DFT results

Task: estimate the AM05 result for cubic perovskite CsGeI3.
Answer: cell volume 205.2 Å³ and number of formula units Z 1

Q: What does DFT (r2SCAN) give for Ni3Cu3Zn2 (space group Pmmm)?
A: The cell volume is 90.88 Å³ and the number of formula units Z is 1.

Task: estimate the DFT (r2SCAN) result for BaTi18N18 (space group P4/mmm).
Answer: cell volume (37 atoms) 405.9 Å³

Q: What does DFT (r2SCAN) give for InW4Se8 (space group F-43m)?
A: The cell volume is 1115 Å³ and the number of atoms in the cell is 52.

Q: What does PET-OMat-S (machine-learned potential) give for Fe2NiRu5 (space group I4/mmm)?
A: The cell volume is 202.5 Å³, the number of atoms in the cell is 16 and the volume per atom is 12.66 Å³.

Q: What does DFT (r2SCAN) give for Sr2CaUO6 (space group P21/c)?
A: The cell volume (20 atoms) is 305.0 Å³ and the volume per atom is 15.25 Å³.

Task: estimate the DFT-PBEsol result for MoO3 (space group P6/mmm).
Answer: cell volume 178.4 Å³, number of atoms in the cell 12 and volume per atom 14.87 Å³

Q: What does DFT (r2SCAN) give for NaGe3P3 (space group Pmc21)?
A: The cell volume (14 atoms) is 318.9 Å³.

Task: estimate the DFT (r2SCAN) result for ScInY2N4 (space group C2/m).
Answer: cell volume (16 atoms) 213.7 Å³

Q: What does PBE+D3(BJ) give for Sn3ZnO4 (space group Fmm2)?
A: The cell volume is 547.2 Å³, the number of formula units Z is 4 and the volume per atom is 17.10 Å³.

Task: estimate the PET-OMAD-S (machine-learned potential) result for TaW3 (space group Immm).
Answer: cell volume 129.0 Å³ and number of formula units Z 2

Q: What does DFT-PBE give for S (space group Pmma) (remark: doubtful)?
A: The cell volume (4 atoms) is 91.37 Å³.